Simulation summary

DFT (r2SCAN) run on monoclinic Ca8IrPt2 in Cm finished: ΔEf = -0.51 eV per atom
DFT (r2SCAN) run on monoclinic Ag6ZnAl5 in C2/m finished: density of states at the Fermi energy = 0.23 per eV per atom
DFT (r2SCAN) run on Na3GaB4O9 in P21/m finished: mh* along b = 2.4 m₀, valence-band hole effective mass at an angle of 7° to a = 26 m₀
r2SCAN+rVV10 run on ReBr3 in R-3m finished: shear modulus μ = 8.2 GPa, elastic modulus = 20.9 GPa, transverse contraction ratio = 0.27, ρ = 5.93 g/cm^3, incompressibility K = 12.8 GPa, universal elastic anisotropy index = 2.0 [observed: ReBr3 (monoclinic): density 6.1 g/cm³ (298 K)]
hybrid DFT (HSE06) run on m-hafnium(IV) oxide, In incorporated on the Hf sublattice finished: M_tot (q = 0) = 1 μB, M_tot (q = -1) = 0 μB
DFT (r2SCAN) run on rhombohedral Y8C3Se3S in R-3m finished: shortest Y–C bond length = 2.53 Å, shortest Y–S bond length = 2.73 Å, shortest Y–Se bond length = 2.91 Å
vdW-DF2 run on trigonal InGeSbI6 in P312 finished: hole effective mass (harmonic mean over directions) = 0.391 m₀
DFT (r2SCAN) run on rhombohedral Ca2MgZn3 in R-3m finished: spectral width of the hyperbolic regime = 0.00 eV, mean interband ε″ (800–2500 nm) = 34